Simulation summary

When In<sub>2</sub>MoO<sub>3</sub> (indium molybdenum oxide) in P-1, no. 2 is calculated with r2SCAN meta-GGA, the unit cell volume is 195.5 Å³ and the number of atoms in the cell is 12. We ran SCAN+rVV10 on Ni<sub>2</sub>CuSb (nickel copper antimonide) in P4/mmm, no. 123 and found that its unit cell volume is 51.33 Å³ and its number of atoms in the cell is 4. We ran DFT (PBE) on LiPt2Al4 in P4/mmm and found that its unit cell volume (7 atoms) is 109.2 Å³. When HfSnO<sub>4</sub> (hafnium tin oxide) in P4/mmm, no. 123 is calculated with SevenNet-0 (machine-learned potential), the unit cell volume is 67.39 Å³ and the number of atoms in the cell is 6. We ran r2SCAN meta-GGA on Ir3Ga5 in P-4n2 and found that its unit cell volume (32 atoms) is 482.6 Å³. When the Rb-Sc-Pb compound RbScPb in P4/nmm, no. 129 is calculated with r2SCAN meta-GGA, the unit cell volume (6 atoms) is 227.0 Å³. We ran SCAN on CdGeK<sub>2</sub>S<sub>4</sub> in I-4, no. 82 and found that its unit cell volume is 427.4 Å³ and its number of atoms in the cell is 16. When GeO<sub>6</sub>SiZr in P2, no. 3 is calculated with DFT (PBE), the unit cell volume (Z = 1) is 168.2 Å³ and the volume per atom is 18.69 Å³. We ran MACE-MPA-0 (machine-learned potential) on CdIn<sub>2</sub>SnO<sub>6</sub> (cadmium indium tin oxide) in P-6m2, no. 187 and found that its unit cell volume (10 atoms) is 144.4 Å³. When the Fe-Co compound Fe<sub>7</sub>Co in C2/m, no. 12 is calculated with r2SCAN meta-GGA, the unit cell volume is 185.6 Å³ and the number of formula units Z is 2. We ran SCAN+rVV10 on the Ca-Mn-Sn compound CaMn<sub>2</sub>Sn<sub>2</sub> in I4/mmm, no. 139 and found that its unit cell volume is 229.8 Å³ and its number of atoms in the cell is 10. When B<sub>3</sub>SSe<sub>4</sub> in P2<sub>1</sub>/c, no. 14 is calculated with r2SCAN+rVV10, the unit cell volume is 751.0 Å³ and the number of atoms in the cell is 32. We ran rev-vdW-DF2 on the Ta-W-Mo compound Ta<sub>3</sub>W<sub>2</sub>Mo<sub>3</sub> in Pmmm, no. 47 and found that its unit cell volume is 131.2 Å³ and its number of atoms in the cell is 8. We ran SevenNet-0 (machine-learned potential) on Ba<sub>2</sub>BiTaO<sub>6</sub> (barium bismuth tantalum oxide) in P4/mmm, no. 123 and found that its unit cell volume is 163.0 Å³, its number of formula units Z is 1 and its volume per atom is 16.30 Å³. When CuGeO2 in P4/nmm is calculated with DFT-LDA, the unit cell volume (Z = 2) is 100.2 Å³. We ran PET-MAD-S 1.6 (machine-learned potential) on TiAgGe2 in P4/nmm and found that its unit cell volume is 132.7 Å³, its number of formula units Z is 2 and its volume per atom is 16.59 Å³. When Mg2CdZnS4 in R3m is calculated with r2SCAN+D4, the unit cell volume (hexagonal axes, 24 atoms) is 425.3 Å³. When zinc oxide in R3m, no. 160 is calculated with HSE06 hybrid DFT, the unit cell volume (hexagonal axes, 24 atoms) is 288.7 Å³ and the volume per atom is 12.03 Å³. When ordered Sr<sub>0.5</sub>Ca<sub>0.5</sub>TiO<sub>3</sub> in P4/mmm, no. 123 is calculated with SevenNet-l3i5 (machine-learned potential), the unit cell volume is 120.1 Å³, the number of atoms in the cell is 10 and the volume per atom is 12.01 Å³. When the Lu-Co-Ga compound LuCoGa<sub>5</sub> in P4/mmm, no. 123 is calculated with r2SCAN meta-GGA, the unit cell volume is 114.3 Å³ and the number of formula units Z is 1. When Pd<sub>3</sub>Nb<sub>2</sub>S<sub>8</sub> (palladium niobium sulfide) in P-3m1, no. 164 is calculated with PET-MAD-S 1.6+D3(BJ) (machine-learned potential), the unit cell volume is 300.4 Å³ and the number of atoms in the cell is 13. We ran MACE-MPA-0 (machine-learned potential) on Mg<sub>3</sub>CdO<sub>4</sub> (magnesium cadmium oxide) in R-3m, no. 166 and found that its unit cell volume (hexagonal axes) is 254.5 Å³ and its number of formula units Z is 3. We ran PET-OMAD-S (machine-learned potential) on CaPbSe<sub>2</sub> (calcium lead selenide) in P4/mmm, no. 123 and found that its unit cell volume (Z = 1) is 108.2 Å³ and its volume per atom is 27.06 Å³. When IrWO<sub>5</sub> (iridium tungsten oxide) in Amm2, no. 38 is calculated with MACE-MPA-0 (machine-learned potential), the unit cell volume (14 atoms) is 191.5 Å³.